PBEsol on HSE06 bands with spin–orbit coupling gives Al2PSb (P3m1) (+2% biaxial strain in the (0001) plane) a spherically averaged electron mobility μ$_{n}$ (300 K) of 1598 cm²/(V s), a mean mobility of electrons parallel to the strained plane at T = 300 K of 1748 cm²/(V s), a μ$_{e}$ at 300 K (⊥ strained plane) of 1298 cm²/(V s), an isotropically averaged hole mobility (T = 300 K) of 521.3 cm²/(V s), a mean in-plane hole mobility at 300 K (plane of strain) of 713.5 cm²/(V s) and a component of the hole mobility tensor normal to the strained plane at 300 K of 137.0 cm²/(V s).
HSE06 gives the Ga$_{2}$AsP(112) [zincblende (110)]/InGaP$_{2}$(100) [zincblende (110)] heterojunction, coincidence cell 4 (remark: not checked against measurements) an E$_{v}$(Ga$_{2}$AsP) - E$_{v}$(InGaP$_{2}$) of 0.14 eV and an E$_{c}$(Ga$_{2}$AsP) - E$_{c}$(InGaP$_{2}$) of 0.11 eV.
r²SCAN predicts that Fr$_{2}$Cd$_{2}$O$_{3}$ (C2/m, #12) has a mean atoms-in-molecules (AIM) basin volume for Fr of 36.8 Å³, a mean atoms-in-molecules (AIM) basin volume for Cd of 17.3 Å³ and a mean atoms-in-molecules (AIM) basin volume for O of 16.7 Å³.
r2SCAN+rVV10 predicts that KCdCl$_{2}$F (P2$_{1}$/m, #11) has a cell volume per atom of 23.0 Å³/atom.